First-principles data

According to DFT-HSE06, Ca4AsNSe (I4mm, #107) has a high-frequency dielectric constant of 6.19, a real part of the refractive index of 2.49, an optical anisotropy Δn of 0.086, a reflectance R (hν < E_g) of 0.182 and a high-frequency polarizability α_∞ of 24.6 Å³ per formula unit.
According to MACE-MPA-0 (machine-learned potential), Nb6AlBi (Pm-3, #200) has a mean atomic volume of 18.6 Å³/atom.
According to DFT-r2SCAN, tetragonal yttrium orthophosphate has a ΔE_f of -3.30 eV/atom.
At the DFT-r2SCAN level, Mg2Ga5 (I4/mmm, #139) shows a density of electronic states at ε_F of 0.23 per eV per atom.
At the DFT-r2SCAN level, Tl2AcPu3O12 (R-3m, #166) shows a mean atomic volume of 17.2 Å³/atom.
At the r²SCAN with HSE06 band edges level, the hydrogen interstitial (H_i) in ZnTiF6 (zinc hexafluorotitanate) (R-3, #148) shows a (0/+) charge transition level above the VBM of 5.39 eV, a (0/+) charge transition level below the CBM of 1.15 eV, a (-/0) charge transition level above the VBM of 6.48 eV and a (-/0) charge transition level below the CBM of 0.06 eV.
According to DFT-PBEsol, Mg5Se2Te3 (I-4m2, #119) (remark: without LO-TO splitting) has a highest Γ-point phonon frequency of 296 cm-1.
According to DFT-r2SCAN, the (010) surface of ZrNbSi (Pnma) (3.6 Å film) has a density of states N(E) averaged over approximately E_F ± 0.2 eV of 0.755 states/eV per atom.
At the r²SCAN+rVV10 level, RhAgHgSn (F-43m, #216) shows a mass density of 12.27 g/cc, an E_hull (compound itself excluded from the hull) of 254 meV atom⁻¹, a cohesive energy per atom of 3.30 eV/atom and an electronic DOS g(E_F) of 0.42 per eV per atom.
According to r²SCAN with HSE06 band edges, a crystalline IrPt/a-ZrO2 stack, interfacial oxygen 4.5 nm⁻² (remark: a learned potential made the glass; doubtful) has a p-type Schottky barrier of 2.177 eV.
According to DFT-r2SCAN, Ti2Fe2IrPtGa2 (P-4m2, #115) has a mean atomic volume of 13.7 Å³/atom.
At the EV93 level, Mg2Zn4S3Se3 (P2/m, #10) (remark: doubtful: the gap is so narrow that the bands may be inverted) shows a harmonic average of the effective mass of holes over crystal directions of 0.444 m_e.